Simulation summary

DyRh₃B₂ [P6/mmm, No. 191]
functional: r²SCAN
electric field gradient (EFG) V_zz at rhodium nuclei: 6.62 ×10²¹ V/m²
(V_xx − V_yy)/V_zz at the Rh site: 0.75
electric field gradient (EFG) V_zz at boron nuclei: -0.42 ×10²¹ V/m²
(V_xx − V_yy)/V_zz at the B site: 0.00
magnitude of the B quadrupole coupling constant: 0.412 MHz
highest NQR transition frequency for B: 0.206 MHz

Mg2PtIn [P63/mmc]
functional: r²SCAN
electric field gradient (EFG) V_zz at magnesium nuclei: -1.02 ×10²¹ V/m²
(V_xx − V_yy)/V_zz at the Mg site: 0.00
magnitude of the Mg quadrupole coupling constant: 4.89 MHz
highest NQR transition frequency for Mg: 1.47 MHz
electric field gradient (EFG) V_zz at indium nuclei: 26.9 ×10²¹ V/m²
(V_xx − V_yy)/V_zz at the In site: 0.00